Computed values

crystal	space group	case	theory	result
CrBr$_3$(0001) [R-3] on InSe(0001) [P-6m2]	-	-	r2SCAN+rVV10	work of separation 0.20 J/m²; shortest distance across 3.63 Å; interface dipole -0.05 eV
monoclinic CaAl$_2$SiO$_6$	Cc, #9	conduction electrons	HSE06 with spin–orbit coupling	Seebeck coefficient at 600 K (doping 1e+18 per cm³) -476 μV/K; Seebeck coefficient at 600 K (doping 1e+19 per cm³) -281 μV/K; Seebeck coefficient at 600 K (doping 1e+20 per cm³) -112 μV/K
tetragonal Sr$_2$RhAu$_3$Ge$_4$	P-4m2, #115	-	r2SCAN	mean Bader basin volume (Sr) 18.4 Å³; mean Bader basin volume (Rh) 21.4 Å³; mean Bader basin volume (Au) 25.2 Å³; mean Bader basin volume (Ge) 18.6 Å³
MgNb2O6	Pbcn	-	r2SCAN	lattice thermal conductivity along a at 300 K by the Boltzmann equation in r2SCAN 5.25 W/(m K); lattice thermal conductivity along b at 300 K by the Boltzmann equation in r2SCAN 4.95 W/(m K); lattice thermal conductivity along c at 300 K by the Boltzmann equation in r2SCAN 8.18 W/(m K); free path beyond which half of the heat is carried at 300 K by the Boltzmann equation in r2SCAN 36.4 nm; mean lattice thermal conductivity with one isotope of each element at 300 K by the Boltzmann equation in r2SCAN 6.17 W/(m K); share of the heat-carrying phonons' scattering that is by four-phonon collisions at 300 K by the Boltzmann equation in r2SCAN 3.3 %